Simulation summary

Calculations on Ba2Ag2HfSe5 [C2/m] with r2SCAN+rVV10 yield a m_h* (∥ b) of 0.24 m_e, a hole effective mass at 12° from the normal to the ab plane of 0.48 m_e and a valence-band hole effective mass at an angle of 12° to a of 1.7 m_e.
Calculations on tetragonal Y6ZnHg3In2 [I4mm, No. 107] with GGA-PBEsol yield an E_f of -0.55 eV/atom.
With r²SCAN, we obtain for CuPt-ordered GaAlAs2 a convex hull distance ΔE_hull of 3 meV per atom, an atomisation energy per atom of 3.58 eV/atom and a crystallographic density D_x of 4.48 g/cm^3.
Calculations on monoclinic Na3Pm2YSe6 [C2/m, No. 12] with r2SCAN+rVV10 yield an Y–Se nearest-neighbor distance of 2.87 Å, a Pm–Se nearest-neighbor distance of 2.93 Å and a Na–Se nearest-neighbor distance of 3.00 Å.